First-principles data

- La4S5O [No. 8]: DFT-PBE volume of the unit cell (Z = 2) 515.1 Å³, volume per atom 25.76 Å³
- Hf3GaN5 [No. 12]: DFT (r2SCAN) unit cell volume (Z = 4) 454.3 Å³
- IrPtCo6Ni2 [Pm]: DFT-PBEsol unit cell volume 115.6 Å³, number of formula units Z 1
- AgNO3 (lunar caustic) [No. 18]: DFT (LDA) (remark: doubtful: it relaxed to a cell whose proportions differ from the given one's by over 8%) unit cell volume (10 atoms) 119.1 Å³
- RbZnAs [P-6m2]: DFT-PBEsol volume of the conventional unit cell 83.39 Å³, number of atoms in the cell 3
- Ta2Ti4CN [No. 164]: DFT (LDA) cell volume 107.2 Å³, number of formula units Z 1
- Mg3B2N4 [Ibam]: DFT (r2SCAN) unit cell volume (36 atoms) 520.9 Å³
- As2S2Se [No. 71]: DFT (LDA) cell volume (10 atoms) 213.0 Å³
- GaHf4PC2 [No. 187]: TM unit-cell volume 123.2 Å³, number of atoms in the cell 8
- Zr4RhTe8 [No. 164]: DFT (r2SCAN) unit-cell volume (Z = 1) 364.1 Å³, volume per atom 28.01 Å³
- MoTa7 [No. 166]: SevenNet-l3i5 (machine-learned potential) volume of the unit cell (hexagonal axes) 431.5 Å³, number of formula units Z 3
- Cd2STe [No. 166]: DFT (LDA) volume of the unit cell (hexagonal axes) 275.6 Å³, number of formula units Z 3